Sc4LaTe6 (Cmcm) / r²SCAN+rVV10 / NN Sc–Te separation: 2.91 Å / NN La–Te separation: 3.19 Å
Pb2SSe (C2/m) / PET-OMAD-S (machine-learned potential) / bulk modulus: 50 GPa
monoclinic SiP2O7 (P21/c), at 300 K / r²SCAN / lattice thermal conductivity along the a axis: 9.3 W/(m K) / κL along b: 5.5 W/(m K) / c-axis phonon thermal conductivity kph: 8.0 W/(m K)
V2Mg2CuO8 (P2_1/c) / r²SCAN / formation energy from the elements: -2.46 eV per atom
HgCd2SeTe2 (Imm2) / PET-OMAD-S (machine-learned potential) / frequency of the lowest Γ-point optical mode (negative values denote imaginary frequencies): 24.76 cm-1
Cd3HgTe4 (P-4m2), missing Cd atom (V_{Cd}), site 2f at 0.5 0.5 0.25 / r²SCAN+rVV10 with HSE06 band edges / zero-phonon line for electron capture in charge state +2: 0.57 eV / relaxation energy for electron capture in charge state +2: 1.16 eV
bridgmanite (magnesium metasilicate) (Pnma) / PBEsol / static relative permittivity: 17.0; vs experiment: MgSiO3 (enstatite, Pbca): static permittivity 8.23
Al2InSb3 (Cc), In 3d5/2 core electrons / HSE06 / binding energy EB (E_VBM = 0): 441.37 eV
VHP2O7 (P2_1) / HSE06 / size of the largest magnetic moment inside any vanadium atomic sphere: 1.51 μB
La3S4 contact to 3C-SiC(110) / r²SCAN with HSE06 band edges (remark: this method failed its lab check) / Schottky barrier to the conduction band: 0.70 eV / Schottky barrier to the valence band: 1.52 eV
V2Bi4O11 (P2_1/c) / r²SCAN / self-trapped electron level depth: 1.25 eV / self-trapping energy EST for electrons: 0.47 eV
Ge3Te4 (R-3m) / HSE06 / computed VBM–CBM gap: 0.00 eV